r²SCAN+rVV10 predicts that orthorhombic VPbO₃Cl (space group Pnma, #62) has a lattice vibrational entropy at 50 K of 23.4 J/(mol K), a lattice vibrational entropy at 100 K of 57.6 J/(mol K), a lattice vibrational entropy at 200 K of 116.4 J/(mol K), a lattice vibrational entropy at 298 K of 160.2 J/(mol K), a lattice vibrational entropy at 600 K of 251.4 J/(mol K) and a lattice vibrational entropy at 1000 K of 324.6 J/(mol K).